{"formula": "rhombohedral GeBiTe3", "sg": "R-3", "xc": "r2SCAN+D3(BJ)", "unit cell volume (hexagonal axes, 30 atoms) [Å³]": 1017}
{"formula": "orthorhombic Mn2BiSb3", "sg": "Fmm2", "xc": "DFT (PBEsol)", "unit-cell volume (Z = 4) [Å³]": 496.6}